Computed values

[r2SCAN] AmOS (space group Cmce): electron density-of-states effective mass = 28 mₑ, CB effective density of states at 300 K = 3.6e+21 cm⁻³, energy separation to the next conduction band of the same spin = 0.00 eV, hole effective mass m_p* = 8.2 mₑ, m_dh* = 11 mₑ, effective density of states in the valence band at 300 K = 9.1e+20 cm⁻³
[HSE06] cubic Sc2O3 (space group Ia-3), F on O's site: M_tot (q = +1) = 0 μB, M_tot (q = 0) = 1 μB, M_tot (q = -1) = 0 μB
[mTASK] Cd6 S2 Se1 Te3 (space group No. 156): computed E_g (direct) = 1.578 eV
[r2SCAN+SOC] Ca5Ti2N6 (space group P-1): r2SCAN-calculated gap including spin-orbit effects = 2.32 eV
[r2SCAN with HSE06 band edges] PbUO4 (lead uranate) (space group No. 57), chlorine on the oxygen site, crystallographic site 8e, x/a = 0.3, y/b = 0.09, z/c = 0.58: ZPL energy for hole capture by the 0 charge state = 1.69 eV, Franck–Condon shift for hole capture at charge 0 = 0.72 eV, mean phonon energy of the q → q + 1 hole-capture transition with q = 0 = 77 meV, lower-bound estimate of the Huang–Rhys parameter S for hole trapping in charge state 0 = 9.4, ΔE_b (classical, nonradiative hole capture, q = 0) = 0.32 eV, vertical emission energy for radiative hole capture by the 0 state = 0.96 eV
[r2SCAN] Ga2 In1 N3 (space group No. 9) (remark: signs depend on the cell's orientation): piezoelectric constant e11 = 0.39 C/m2, piezoelectric constant e12 = -0.45 C/m2, piezoelectric constant e13 = 0.01 C/m2, piezoelectric constant e15 = 0.26 C/m2, piezoelectric constant e24 = 0.25 C/m2, piezoelectric constant e26 = -0.42 C/m2
[r2SCAN+D3(BJ)-ATM] Ge2 Hf1 O7 Sn1 (space group No. 5): volume = 13.4 Å³/atom
[r2SCAN] karrooite (MgTi2O5) (space group Cmcm): ρ = 3.66 g/cm^3, decomposition energy (negative if stable) = -2 meV atom⁻¹, cohesion energy = 6.44 eV atom⁻¹; vs measured: density 3.66 g/cm³ (theoretical full density)
[r2SCAN] Bi1 Ir1 Se1 (space group No. 198), (110) surface plane, top layer half a plane of Se, then Ir: work function φ = 4.87 eV
[r2SCAN+rVV10] Ni1 P1 Sr2 (space group No. 160): average Sr Bader charge = 0.87 e, average Ni Bader charge = -0.41 e, average P Bader charge = -1.34 e
[r2SCAN shifted to the HSE06 gap] SrSiS3 (space group C2/m): refractive index at 29° from [001] at a wavelength of 589 nm = 2.16, refractive index n along [010] at λ = 589 nm = 2.29, index of refraction at 32° to the a-axis for a wavelength of 589 nm = 2.31
[derived from the RPA on the spins' coupling (on r2SCAN+U's orbitals)] F6 Ga2 Mn1 (space group No. 15) (remark: too small to rank the orders): E_FM − E_AFM for the lowest antiparallel configuration (RPA) = -0.1 meV per magnetic atom
[r2SCAN+rVV10] film of CsCl-type HoMg(100) on tetragonal BaO2(001) (remark: this method failed a lab check: work of separation): work of separation = 7.35 J m⁻²
[phonons alone in r2SCAN, at 300 K] SrGa2 (space group P6/mmm): conduction-electron mean free path at 300 K calculated with r2SCAN plus any correction for spin-orbit interaction = 8.2 nm, ρ_ph(300 K) from r2SCAN with any SOC correction = 27.58 μΩ-cm
[evGW@r2SCAN] Ge1 Li8 O8 Sn1 (space group No. 38), applied [010]–[001] shear of +1.5%: photon energy at which the absorption coefficient reaches 10 μm⁻¹ = 7.120 eV, reflectivity at 589 nm = 5.460 %, index of refraction n for 589 nm light = 1.610, k (589 nm) = 0.000, index of refraction n for 193 nm light = 1.828, k (193 nm) = 0.000
[r2SCAN+U] Am1 Cu3 O7 Ra1 Sr1 (space group No. 25): volume = 13.4 Å³/atom